At the DFT (r2SCAN) level, Ir2PdZn8 (Cmmm) shows an abs. cross section per particle volume (small sphere in water, 400–700 nm) of 20 μm²/μm³ and an abs. cross section per particle volume (small sphere in water, 700–1350 nm) of 4.5 μm²/μm³.